Within HSE06 with spin–orbit coupling, the Si1−xGex (x = 0.90625)/AlAs1−xPx (x = 0.0625) heterojunction grown on GaAs(110) (remark: this method failed a lab check: barrier for electrons) is found to have an electron barrier from the first layer into the second of -0.011 eV. the Si0.5Ge0.4375Sn0.0625/Si1−xGex (x = 0.78125) heterojunction grown on Si0.25Ge0.75(001) was studied in HSE06 with spin–orbit coupling, where its electron barrier from the first layer into the second equals 0.204 eV, its hole barrier from the first layer into the second equals -0.161 eV, its calculated first layer's gap equals 0.896 eV and its calculated second layer's gap equals 0.938 eV. the AlxGa1−xSb (x = 0.9375)/In0.5Ga0.5As0.875Sb0.125 heterojunction grown on GaSb(001) was studied in HSE06 with spin–orbit coupling, where its electron barrier from the first layer into the second equals -1.28 eV, its hole barrier from the first layer into the second equals -0.0462 eV, its calculated first layer's gap equals 1.42 eV and its calculated second layer's gap equals 0.0971 eV. the GaN/AlN heterojunction grown on Al0.9375Ga0.0625N(0001) was studied in HSE06 with spin–orbit coupling, where its electron barrier from the first layer into the second equals 1.413 eV, its calculated first layer's gap equals 3.322 eV and its calculated second layer's gap equals 5.602 eV. When the interface of GaN with AlN is measured, the conduction band offset is 2.1 eV (in size). Within HSE06 with spin–orbit coupling, the GaAs/AlP1−xSbx (x = 0.3125) heterojunction grown on GaAs(110) is found to have an electron barrier from the first layer into the second of -0.090 eV, a hole barrier from the first layer into the second of 0.192 eV, a calculated first layer's gap of 1.304 eV and a calculated second layer's gap of 1.407 eV. Within HSE06 with spin–orbit coupling, InP/Hg0.375Mg0.625S on InP(110) (remark: this method failed a lab check: barrier for electrons) is found to have an electron barrier from the first layer into the second of -0.116 eV. Within HSE06 with spin–orbit coupling, the GaAs1−xPx (x = 0.6875)/InxGa1−xP (x = 0.0625) heterojunction grown on GaP(001) is found to have an electron barrier from the first layer into the second of -0.007 eV, a hole barrier from the first layer into the second of 0.230 eV, a calculated first layer's gap of 1.939 eV and a calculated second layer's gap of 2.161 eV. Within HSE06 with spin–orbit coupling, the InxGa1−xP (x = 0.6875)/InxGa1−xAs (x = 0.125) heterojunction grown on In0.125Ga0.875As(001) is found to have an electron barrier from the first layer into the second of -0.170 eV, a hole barrier from the first layer into the second of -0.428 eV, a calculated first layer's gap of 1.650 eV and a calculated second layer's gap of 1.051 eV. the Si0.09375Ge0.8125Sn0.09375/GaAs heterojunction grown on GaAs(110) was studied in HSE06 with spin–orbit coupling (remark: this method failed a lab check: barrier for electrons), where its electron barrier from the first layer into the second equals 0.0945 eV. the ZnO/Mg0.125Cd0.125Zn0.75O heterojunction grown on ZnO(10−10) was studied in HSE06 with spin–orbit coupling, where its electron barrier from the first layer into the second equals -0.0949 eV, its calculated first layer's gap equals 2.47 eV and its calculated second layer's gap equals 2.42 eV. the Hg0.25Zn0.75S0.125Te0.875/ZnTe heterojunction grown on GaSb(001) was studied in HSE06 with spin–orbit coupling, where its electron barrier from the first layer into the second equals 0.670 eV, its hole barrier from the first layer into the second equals 0.058 eV, its calculated first layer's gap equals 1.231 eV and its calculated second layer's gap equals 1.959 eV. Within a dielectric-dependent hybrid with spin–orbit coupling, the SrxCa1−xHfO3 (x = 0.5)/PbTiO3 heterojunction grown on PrScO3(001) (remark: this method failed a lab check: barrier for electrons) is found to have an electron barrier from the first layer into the second of -2.619 eV. Within HSE06 with spin–orbit coupling, the MgSe1−xTex (x = 0.9375)/HgxCd1−xTe (x = 0.1875) heterojunction grown on CdSe0.1875Te0.8125(110) is found to have an electron barrier from the first layer into the second of -1.088 eV, a hole barrier from the first layer into the second of -0.874 eV, a calculated first layer's gap of 2.875 eV and a calculated second layer's gap of 0.913 eV. Within HSE06 with spin–orbit coupling, GaAs0.5Sb0.5/In0.8125Al0.1875As on In0.8125Al0.1875As(001) is found to have an electron barrier from the first layer into the second of -0.287 eV, a hole barrier from the first layer into the second of 0.517 eV, a calculated first layer's gap of 0.486 eV and a calculated second layer's gap of 0.717 eV. Within HSE06 with spin–orbit coupling, the AlxGa1−xN (x = 0.4375)/AlxGa1−xN (x = 0.6875) heterojunction grown on GaN(0001) is found to have an electron barrier from the first layer into the second of 0.319 eV, a calculated first layer's gap of 4.003 eV and a calculated second layer's gap of 4.447 eV. AgTa0.25Nb0.75O3/K0.5Na0.5NbO3 on K0.5Na0.5NbO3(001) was studied in a dielectric-dependent hybrid with spin–orbit coupling (remark: this method failed a lab check: barrier for electrons), where its electron barrier from the first layer into the second equals -0.026 eV.